Calculated properties

Formula; Space group; Case; Method; Remark; Result; lab value
melt-quenched amorphous Sn0.58Ga0.25Zn0.17O1.705; -; -; r2SCAN with HSE06's shift; a learned potential made the glass; refractive index n at λ = 633 nm 2.034; -
Pd4AuBi; C2/m; -; r²SCAN; -; "CIE L* 82; CIELAB red-green coordinate a* -1; CIELAB b* 6; colour coordinate C* (CIELAB) 6"; -
Ta3Ga; Pm-3n; -; HISS; -; volume per atom 17.1 A^3/atom; -
Sc3CoRu2Sn3; P-62m; -; r²SCAN; metallic, and in good metals electrons carry most of the heat; "Pugh's ductility index (B/G) 2.44; compressional wave velocity 5.09 km s⁻¹; transverse speed of sound 2.62 km s⁻¹; average elastic wave velocity vm 2.93 km s⁻¹; Debye temp. 333 K; amorphous limit of the lattice thermal conductivity 0.83 W/(m K)"; -
Ti2Nb2C3N; R-3m; -; r2SCAN+SOC; doubtful: it includes the strain energy of another functional's geometry; ΔEf -1.10 eV/atom; -
LiAlSi; F-43m; at 600 K; r²SCAN; -; "frequency ω at which the normalized cumulative κL reaches 50% 135 cm-1; frequency ω at which the normalized cumulative κL reaches 90% 245 cm-1"; -
TlTa7O19; P-6c2; -; r²SCAN; -; ΔEf -2.87 eV/atom; -
film of Zr(0001) on Hf-terminated SrHfO3(010); -; -; r2SCAN+rVV10; this method failed a lab check: a work of adhesion's change between two substrates; "work of interfacial separation per unit area 1.95 J/m^2; min(W_sep, 2γ_metal) 1.95 J/m^2; wetting angle θ 90.1 degrees"; -
BaGa2Sn2; I4/mmm; -; r²SCAN; -; "Bader partial charge averaged over Ba sites 1.27 e; Bader partial charge averaged over Ga sites -0.24 e; Bader partial charge averaged over Sn sites -0.39 e"; -
Pb2O(SO4); C2/m; -; r²SCAN; -; "phonon free energy Fph(50 K) 69 meV/atom; phonon free energy Fph(100 K) 65 meV/atom; phonon free energy Fph(200 K) 48 meV/atom; phonon free energy Fph(298 K) 23 meV/atom; phonon free energy Fph(600 K) -88 meV/atom; phonon free energy Fph(1000 K) -288 meV/atom"; -
K2SrIn7; Cmcm; -; r²SCAN; -; "principal EFG component Vzz at the K site 0.99 ×10²¹ V/m²; EFG asymmetry parameter η at the K site 0.76; K quadrupolar coupling constant CQ (absolute value) 1.45 MHz; highest K NQR frequency 0.790 MHz; principal EFG component Vzz at the Sr site -1.42 ×10²¹ V/m²; EFG asymmetry parameter η at the Sr site 0.08"; -
ordered Hg0.5Zn0.5Se; Cm; (0 1 0) face, film thickness 4.1 Å; HISS; -; calculated band gap 2.77 eV; -
Ca2Pd3Ga5; Ibam; -; r²SCAN; -; "Fermi-level DOS projected onto Ca 3d orbitals (per eV per Ca atom) 0.33; Fermi-level DOS projected onto Pd 4d orbitals (per eV per Pd atom) 0.21; Fermi-level DOS projected onto Ga 4s orbitals (per eV per Ga atom) 0.051; Fermi-level DOS projected onto Ga 4p orbitals (per eV per Ga atom) 0.39"; -
Cs3NaPu2Br9; P-3m1; -; r2SCAN+rVV10; -; "unsigned on-site spin magnetic moment (Pu, w/ SOC) 4.97 μB; total spin magnetic moment with spin-orbit coupling 10.72 μB per formula unit"; -
Ba2CaPo3; P-3m1; -; r2SCAN + SOC; -; "hole-band spin splitting 0.00 meV; valence-band spin-splitting coefficient α 0.00 eV Å; conduction band spin-splitting energy 0.00 meV; spin-splitting parameter α of the conduction band 0.00 eV Å"; -
Ba2CaCu2HgO6; P4/mmm; -; HSE06; -; "calculated smallest direct gap 2.39 eV; calculated fundamental gap including spin–orbit effects 1.48 eV"; -
film of CoAl(110) on YF3(111); -; -; r2SCAN+rVV10; this method failed a lab check: a work of adhesion's change between two substrates; "work of interfacial separation per unit area 0.680 J/m^2; min(W_sep, 2γ_metal) 0.684 J/m^2; wetting angle θ 138 degrees"; -
MgScNO; P4/mmm; at 2.5 GPa; r²SCAN; without LO-TO splitting; highest-frequency Γ mode without LO–TO splitting 566 cm-1; -
tetragonal Tl2Ba2CuO6; -; -; r²SCAN; -; "largest atom-resolved magnetic moment 0.46 μB; magnetisation μ0M 0.00 T; magnitude of the spin polarization at the Fermi level 0.00 %; E(lowest non-FM order) − E(FM) -37 meV per magnetic atom"; -
Ag8ZnAl4; C2/m; -; r²SCAN; -; ΔEf -0.03 eV/atom; -
ordered zinc blende Si0.5Ge0.5; -; C hopping between interstitial positions, q=0; RPA+ on r2SCAN's orbitals; -; energy barrier for migration in three dimensions 0.77 eV; -
TaPd; Pmma; -; HSE06; without LO-TO splitting; highest-frequency Γ mode without LO–TO splitting 197 cm-1; -
β-SrGe(PO4)2; -; neutral vacant Ge site, Ge-rich; r²SCAN; -; formation energy 11.96 eV; -
Li8Nb2O9; P-1; Nb on Li's site, site 2i at 0.29 0.63 0.05; r2SCAN with HSE06 band edges; further charges may be stable; unpaired electron count at charge -2 0.00; -
Y3Si6N11; P4bm; -; r²SCAN; -; "barrier height for polarisation switching, upper bound 356 meV/atom; upper bound on the theoretical polarization switching field 57.1 MV/cm; total-energy difference E(nonpolar reference) − E(polar) 356 meV/atom"; -
antifluorite Rb2Se; -; (1 1 1) face; r²SCAN; -; γ_surf 0.16 J/m^2; -
C3H5ClN2O; P2_1/c; -; r2SCAN+rVV10; -; elastic tensor component C46 1.0 GPa; -
Sr2PdZn; R3m; (0001) face, Sr-terminated, with PdZn beneath; r2SCAN+rVV10; -; "mean specific surface energy 0.36 J/m^2; cleavage energy Ecl 44.6 meV Å⁻²; mean surface stress (fxx + fyy)/2 (tension positive) -0.3 N/m"; -
Ag3VCl2F6; C2/m; -; r²SCAN; -; "F 2p electron count per atom (filled states) 5.5; mean energy of the filled fluorine 2p states measured from the valence band edge -4.86 eV"; -
Ca2CrH6; Fm-3m; -; r²SCAN; -; "Fermi-level DOS projected onto Ca 3d orbitals (per eV per Ca atom) 0.16; Fermi-level DOS projected onto Cr 3d orbitals (per eV per Cr atom) 1.74; Fermi-level DOS projected onto H 1s orbitals (per eV per H atom) 0.004"; -
Nowotny–Juza LiZnN; -; -; r2SCAN+rVV10; -; "mass density 5.03 g/cm3; decomposition energy ΔEd (compound minus competing phases) -100 meV/atom; cohesion energy 3.12 eV/atom"; density = 4.61 g/cm³ (antifluorite type)
YCu2Ge; Cmcm; -; r²SCAN; -; ρλ product along the least favorable axis 21.3 ×10⁻¹⁶ Ω m²; -